Calculated properties

r²SCAN predicts that KPdTl (P21/m) has an energy above hull of 0.0 meV/atom, a cohesive energy of 2.58 eV/atom, a states at Fermi level of 0.25 per eV per atom, an unenhanced Sommerfeld coefficient of 1.74 mJ/(mol K²), a density of 6.56 g/cm³ and a formation energy with spin-orbit coupling of -0.261 eV/atom. r²SCAN gives Au4La3Sr3 (Amm2, #38) an energy above hull of 54 meV/atom, a cohesive energy of 3.75 eV/atom, a states at Fermi level of 0.76 per eV per atom, an unenhanced Sommerfeld coefficient of 17.9 mJ/(mol K²), a density of 7.90 g/cm³ and a formation energy with spin-orbit coupling of -0.687 eV/atom. r²SCAN predicts that Rh12Fe3Cr (P4/mmm, #123) has an energy above hull of 12 meV/atom, a cohesive energy of 5.29 eV/atom, a states at Fermi level of 0.82 per eV per atom, an unenhanced Sommerfeld coefficient of 31.0 mJ/(mol K²) and a density of 11.18 g/cm³. r²SCAN predicts that Hf3TiSb2 (Immm) has an energy above hull of 4 meV/atom, a cohesive energy of 5.36 eV/atom, a states at Fermi level of 0.36 per eV per atom, an unenhanced Sommerfeld coefficient of 5.10 mJ/(mol K²), a density of 10.88 g/cm³ and a formation energy with spin-orbit coupling of -0.554 eV/atom. r²SCAN gives Pt4Cu3Sn (I4/mmm) an energy above hull of 0.0 meV/atom, a cohesive energy of 5.01 eV/atom, a states at Fermi level of 0.34 per eV per atom, an unenhanced Sommerfeld coefficient of 6.48 mJ/(mol K²), a density of 15.7 g/cm³ and a formation energy with spin-orbit coupling of -0.275 eV/atom. r²SCAN predicts that LaRhIrP2 (P4/nmm) has an energy above hull of 0.0 meV/atom, a cohesive energy of 5.87 eV/atom, a states at Fermi level of 0.49 per eV per atom, an unenhanced Sommerfeld coefficient of 5.80 mJ/(mol K²), a density of 9.65 g/cm³ and a formation energy with spin-orbit coupling of -1.208 eV/atom. r²SCAN predicts that SnGaSc4N2 (P-6m2, #187) has an energy above hull of 72 meV/atom, a cohesive energy of 5.35 eV/atom, a states at Fermi level of 0.43 per eV per atom, an unenhanced Sommerfeld coefficient of 8.16 mJ/(mol K²), a density of 5.04 g/cm³ and a formation energy with spin-orbit coupling of -1.372 eV/atom. r²SCAN predicts that AuBe5-type Cu5Zr has an energy above hull of 1 meV/atom, a cohesive energy of 4.33 eV/atom, a states at Fermi level of 0.63 per eV per atom, an unenhanced Sommerfeld coefficient of 8.94 mJ/(mol K²) and a density of 8.55 g/cm³. r²SCAN gives AuNiV3 (I4mm, #107) an energy above hull of 45 meV/atom, a cohesive energy of 4.55 eV/atom, a states at Fermi level of 0.82 per eV per atom, an unenhanced Sommerfeld coefficient of 9.60 mJ/(mol K²), a density of 10 g/cm³ and a formation energy with spin-orbit coupling of -0.142 eV/atom. r²SCAN predicts that Sc4Ca2P3O2 (I4/mmm, #139) has an energy above hull of 38 meV/atom, a cohesive energy of 5.38 eV/atom, a states at Fermi level of 0.39 per eV per atom, an unenhanced Sommerfeld coefficient of 10.1 mJ/(mol K²) and a density of 3.25 g/cm³. r²SCAN gives LaAs3 (C2/m, #12) an energy above hull of 92 meV/atom, a cohesive energy of 3.97 eV/atom, a states at Fermi level of 0.31 per eV per atom, an unenhanced Sommerfeld coefficient of 2.96 mJ/(mol K²) and a density of 6.36 g/cm³. r²SCAN gives AgMgSc3 (Cmcm, #63) an energy above hull of 46 meV/atom, a cohesive energy of 3.42 eV/atom, a states at Fermi level of 0.72 per eV per atom, an unenhanced Sommerfeld coefficient of 8.50 mJ/(mol K²) and a density of 4.01 g/cm³. r²SCAN gives Pt6Ni5 (P1, #1) an energy above hull of 48 meV/atom, a cohesive energy of 5.30 eV/atom, a states at Fermi level of 0.79 per eV per atom, an unenhanced Sommerfeld coefficient of 20.4 mJ/(mol K²), a density of 16.38 g/cm³ and a formation energy with spin-orbit coupling of -0.074 eV/atom. r²SCAN gives In7SrK2 (Cmcm, #63) an energy above hull of 0.0 meV/atom, a cohesive energy of 2.41 eV/atom, a states at Fermi level of 0.24 per eV per atom, an unenhanced Sommerfeld coefficient of 5.7 mJ/(mol K²) and a density of 5.33 g/cm³. r²SCAN predicts that FeW5Ta6 (Immm, #71) has an energy above hull of 39 meV/atom, a cohesive energy of 7.75 eV/atom, a states at Fermi level of 0.53 per eV per atom, an unenhanced Sommerfeld coefficient of 14.9 mJ/(mol K²), a density of 17.34 g/cm³ and a formation energy with spin-orbit coupling of -0.065 eV/atom. r²SCAN gives La5Zn2Te (I4/mcm) an energy above hull of 43 meV/atom, a cohesive energy of 3.71 eV/atom, a states at Fermi level of 0.98 per eV per atom, an unenhanced Sommerfeld coefficient of 18.56 mJ/(mol K²), a density of 6.43 g/cm³ and a formation energy with spin-orbit coupling of -0.596 eV/atom.